- orthorhombic C2Si3 (Imm2): DFT-PBE unit-cell volume (Z = 4) 240.4 Å³
- SnGe (R-3m): GFN1-xTB (tight binding) unit-cell volume (hexagonal axes, 12 atoms) 343.8 Å³
- CdZnO2 (P3m1): PBE+D3 unit-cell volume 57.77 Å³, number of formula units Z 1, volume per atom 14.44 Å³
- Cu2O (Pn-3m): DFT-r2SCAN unit-cell volume 77.14 Å³, number of atoms in the cell 6
- hexagonal NdMgPt (P-62m): DFT-r2SCAN unit-cell volume 203.2 Å³, number of atoms in the cell 9
- monoclinic La2MnCrO6 (C2/m): DFT-r2SCAN unit-cell volume (20 atoms) 238.8 Å³, volume per atom 11.94 Å³
- tetragonal ZrSiO4 (zirconium(IV) silicate) (I-4m2): DFT-PBEsol unit-cell volume (12 atoms) 136.7 Å³
- tetragonal VNi2Zn (P4/mmm): DFT (LDA) unit-cell volume 44.15 Å³, number of formula units Z 1
- rhombohedral TaB2 (tantalum diboride) (R-3m): DFT-r2SCAN unit-cell volume (hexagonal axes) 94.20 Å³, number of atoms in the cell 9, volume per atom 10.47 Å³
- hexagonal TiCd3 (P-6m2): r²SCAN+rVV10 unit-cell volume 79.20 Å³, number of atoms in the cell 4, volume per atom 19.80 Å³
- monoclinic In5GaAs2Sb4 (Cm): PET-OMat-S (machine-learned potential) unit-cell volume 792.4 Å³, number of formula units Z 2
- monoclinic hafnium(IV) oxide (P2_1/c): DFT-PBE unit-cell volume (12 atoms) 141.5 Å³, volume per atom 11.79 Å³